Calculated properties

| Compound | Space group | Functional | Result |
|---|---|---|---|
| NbZr2CN2 | Immm, #71 | PET-OMat-S (machine-learned potential) | cell volume V (12 atoms) 143.9 Å³ |
| WSiC2 | P63mc, #186 | PET-OMAD-S (machine-learned potential) | cell volume V 92.07 Å³; number of atoms in the cell 8 |
| CaC2-I | - | AM05 | cell volume V (Z = 2) 94.07 Å³; volume per atom 15.68 Å³ |
| monoclinic HfMo2O8 | C2/c, #15 | DFT-r2SCAN | cell volume V (Z = 4) 568.0 Å³ |
| RaAs2O6 | P-31m, #162 | DFT-r2SCAN | cell volume V 126.4 Å³; number of atoms in the cell 9 |
| Ta2Hf5 | I4/mmm, #139 | DFT-PBEsol | cell volume V 286.7 Å³; number of atoms in the cell 14 |
| Ag2HgTiS4 | I-4, #82 | r²SCAN+rVV10 | cell volume V (Z = 2) 369.0 Å³; volume per atom 23.06 Å³ |
| TiNbB | P3m1, #156 | vdW-DF-cx | cell volume V (3 atoms) 42.33 Å³ |